Computed values

## IrScTi (Pnma)
r2SCAN meta-GGA results
Sc 3d projected DOS at the Fermi level (states/eV per Sc atom): 0.82
Ti 3d projected DOS at the Fermi level (states/eV per Ti atom): 1.10
Ir 5d projected DOS at the Fermi level (states/eV per Ir atom): 0.18

## Fe3PtRh12 (P4/mmm)
r2SCAN meta-GGA results
Fe 3d projected DOS at the Fermi level (states/eV per Fe atom): 0.44
Rh 4d projected DOS at the Fermi level (states/eV per Rh atom): 1.02
Pt 5d projected DOS at the Fermi level (states/eV per Pt atom): 1.33

## Laves phase Ni3SiTi2
r2SCAN meta-GGA results
Ti 3d projected DOS at the Fermi level (states/eV per Ti atom): 1.36
Ni 3d projected DOS at the Fermi level (states/eV per Ni atom): 0.57
Si 3p projected DOS at the Fermi level (states/eV per Si atom): 0.24

## Y3Ag2Al3 (Cmcm)
r2SCAN meta-GGA results
Y 4d projected DOS at the Fermi level (states/eV per Y atom): 0.82
Ag 4d projected DOS at the Fermi level (states/eV per Ag atom): 0.070
Al 3p projected DOS at the Fermi level (states/eV per Al atom): 0.51

## Ag2O4P (Fddd)
r2SCAN meta-GGA results
Ag 4d projected DOS at the Fermi level (states/eV per Ag atom): 0.47
P 3p projected DOS at the Fermi level (states/eV per P atom): 0.010
O 2p projected DOS at the Fermi level (states/eV per O atom): 0.19

## In4Pd4Sc3 (Immm)
r2SCAN meta-GGA results
Sc 3d projected DOS at the Fermi level (states/eV per Sc atom): 0.67
Pd 4d projected DOS at the Fermi level (states/eV per Pd atom): 0.13
In 5s projected DOS at the Fermi level (states/eV per In atom): 0.044
In 5p projected DOS at the Fermi level (states/eV per In atom): 0.34

## HfNTe (Pmmn)
r2SCAN+rVV10 results
Hf 5d projected DOS at the Fermi level (states/eV per Hf atom): 0.072
N 2p projected DOS at the Fermi level (states/eV per N atom): 0.042
Te 5s projected DOS at the Fermi level (states/eV per Te atom): 0.010
Te 5p projected DOS at the Fermi level (states/eV per Te atom): 0.68

## SbTe3Y4 (Cmmm)
r2SCAN+rVV10 results
Y 4d projected DOS at the Fermi level (states/eV per Y atom): 0.82
Sb 5s projected DOS at the Fermi level (states/eV per Sb atom): 0.006
Sb 5p projected DOS at the Fermi level (states/eV per Sb atom): 0.075
Te 5s projected DOS at the Fermi level (states/eV per Te atom): 0.006
Te 5p projected DOS at the Fermi level (states/eV per Te atom): 0.077